DFT results

* 2H-tungsten diselenide in #194, molybdenum–oxygen complex (MoW–OSe): hybrid DFT (HSE06) binding energy Eb (Fermi energy at the valence band edge, energy cost of separating the pair) -0.07 eV, binding energy Eb (Fermi energy at mid-gap, energy cost of separating the pair) -0.07 eV, binding energy Eb (Fermi energy at the conduction band edge, energy cost of separating the pair) -0.07 eV, binding energy Eb (neutral defects, energy cost of separating the pair) -0.07 eV
* Cs2TiI2Br4 in I4/mmm: r²SCAN with spin–orbit coupling valence-band spin-splitting energy 0.00 meV, k-linear spin-splitting coefficient of the valence band 0.00 eV Å, spin splitting ΔCB 0.00 meV, spin-splitting parameter α of the conduction band 0.00 eV Å
* vanadium copper antimonide (V2CuSb3) in #115: DFT (r2SCAN) magnetic moment per atom 0.35 μB/atom
* Heusler MnCo2Si in #225, -0.5% biaxial strain in the (001) plane: PBEsol+DMFT computed energy gap 0.00 eV; vs experimental value: unstrained MnCo2Si (full-Heusler, Fm-3m): band gap = 0 eV (metallic, no gap)